Q: What does DFT-r2SCAN give for Sc6Rh5Pt (space group No. 65)?
A: The ρλ product along the least favorable axis is 16.4 ×10⁻¹⁶ Ω m².

Q: What does DFT-r2SCAN give for Y2AgGe3 (space group No. 69)?
A: The ρλ product along the least favorable axis is 39.5 ×10⁻¹⁶ Ω m².